Computed values

* Ge2SeS [P2_1/m]: DFT-HSE06 calculated single-layer band gap 2.21 eV
* BiGaSe3 [Ama2]: r2SCAN+rVV10 calculated single-layer band gap 1.83 eV, calculated minimum direct band gap of the monolayer 2.21 eV, calculated energy gap of an isolated layer including spin–orbit effects 1.43 eV
* CrO2F2 [P2_1/c]: DFT-HSE06 calculated single-layer band gap 4.46 eV
* MnHCl4 [C2/c]: DFT-HSE06 calculated single-layer band gap 1.84 eV
* ZrWMoO8 [P3m1]: DFT-HSE06 calculated single-layer band gap 4.89 eV
* BaSrZnAl [R3m]: r2SCAN+rVV10 calculated single-layer band gap 0.00 eV
* RaPb2P2 [R-3m]: DFT-HSE06 calculated single-layer band gap 1.36 eV
* PtTe2 [R-3m]: DFT-HSE06 calculated single-layer band gap 1.04 eV